{"compound": "K2GeBr6", "space_group": "Fm-3m, no. 225", "method": "HSE06+D3", "calculated Eg (direct) [eV]": 1.57, "crystallographic density Dx [g/cc]": 3.95, "ΔE vs. competing phases [meV atom⁻¹]": 40}
{"compound": "CdIBr", "space_group": "R3m, no. 160", "method": "DFT-HSE06", "calculated Eg (direct) [eV]": 3.19}
{"compound": "AlInHgTe4", "space_group": "I-4, no. 82", "method": "DFT-HSE06", "calculated Eg (direct) [eV]": 1.53}
{"compound": "BeCN2", "space_group": "Pc, no. 7", "method": "DFT-HSE06", "calculated Eg (direct) [eV]": 3.08}